DFT results

With r2SCAN, we obtain for tetragonal MgAg2O2 [P41212] a cell volume V of 285.2 Å³, a number of formula units Z of 4 and a volume per atom of 14.26 Å³. With r2SCAN, we obtain for trigonal BAs3N [P312] a cell volume V (80 atoms) of 1821 Å³ and a volume per atom of 22.76 Å³. Calculations on CdO [F-43m] with MACE-MPA-0 (machine-learned potential) yield a cell volume V (Z = 4) of 136.6 Å³. With r2SCAN, we obtain for zinc-blende magnesium selenide a volume of the conventional unit cell of 209.5 Å³ and a number of formula units Z of 4. Calculations on monoclinic P2N6H10S [P21/c] with r²SCAN+rVV10 yield a volume of the conventional unit cell of 707.6 Å³, a number of formula units Z of 4 and a volume per atom of 9.310 Å³. Calculations on cubic Pd6Mg2B [Fm-3m] with SevenNet-l3i5 (machine-learned potential) yield a unit cell volume (Z = 4) of 540.6 Å³. With r²SCAN+U, we obtain for FeCrO4 [P2/c] a unit-cell volume (12 atoms) of 123.1 Å³. Calculations on hexagonal TiHfSbP [P63mc] with SevenNet-l3i5 (machine-learned potential) yield a unit-cell volume of 155.9 Å³, a number of atoms in the cell of 8 and a volume per atom of 19.48 Å³. Calculations on tetragonal Au3Sc2Y [P4/mmm] with r²SCAN+rVV10 yield a cell volume V of 121.5 Å³ and a number of atoms in the cell of 6. With SevenNet-l3i5 (machine-learned potential), we obtain for tetragonal GaMn2AgTe4 [I-42m] a cell volume (Z = 2) of 512.1 Å³. With r2SCAN, we obtain for orthorhombic BaLi2Ge [Pmmn] a volume of the conventional unit cell (8 atoms) of 200.6 Å³. With PET-OMat-S (machine-learned potential), we obtain for Ag4AuSn [C2] a volume of the conventional unit cell of 225.0 Å³ and a number of atoms in the cell of 12. Calculations on tetragonal TaI4 (tantalum tetraiodide) [P4/mcc] with MACE-MPA-0 (machine-learned potential) yield a unit cell volume (10 atoms) of 454.6 Å³ and a volume per atom of 45.46 Å³. With rev-vdW-DF2, we obtain for CsRb2I2 [P4/nmm] a unit cell volume of 615.9 Å³, a number of formula units Z of 2 and a volume per atom of 61.59 Å³. Calculations on monoclinic CrAlPtSe4 [P21/m] with r²SCAN+rVV10 yield a cell volume (Z = 6) of 913.5 Å³. With PBEsol, we obtain for tetragonal CuCsO [I4/mmm] a unit cell volume (24 atoms) of 568.0 Å³. Calculations on orthorhombic W3Nb [Immm] with r²SCAN+SOC yield a volume of the conventional unit cell of 130.8 Å³, a number of atoms in the cell of 8 and a volume per atom of 16.35 Å³. Calculations on monoclinic In2MoO10Te2 [P21/c] with r²SCAN+rVV10 yield a volume of the conventional unit cell of 804.0 Å³ and a number of atoms in the cell of 60. With PBEsol, we obtain for rhombohedral Ir3CaSrO8 [R3m] a cell volume (hexagonal axes) of 520.9 Å³, a number of atoms in the cell of 39 and a volume per atom of 13.36 Å³. Calculations on orthorhombic ZnLaCsTe3 [Cmcm] with HSEsol yield a unit-cell volume (24 atoms) of 914.6 Å³ and a volume per atom of 38.11 Å³. With HISS, we obtain for orthorhombic PtNb [Pnma] a volume of the conventional unit cell (16 atoms) of 260.4 Å³. With r²SCAN+D3(BJ)-ATM, we obtain for tetragonal Ir3Ti2Mg [P4/mmm] a unit cell volume (Z = 1) of 89.13 Å³. Calculations on white tin (tin) with PET-OMat-S (machine-learned potential) yield a unit cell volume of 113.9 Å³ and a number of atoms in the cell of 4. With PBEsol, we obtain for monoclinic In2HgCu2S5 [Cm] a volume of the unit cell (Z = 2) of 432.4 Å³.